Q: What does r2SCAN+rVV10 give for Sn3As [Pmm2]?
A: The average QTAIM charge of Sn is 0.24 e and the average QTAIM charge of As is -0.71 e.

Q: What does r2SCAN meta-GGA give for La₅PdCu₂ [I4/mcm]?
A: The average QTAIM charge of La is 0.89 e, the average QTAIM charge of Pd is -1.94 e and the average QTAIM charge of Cu is -1.27 e.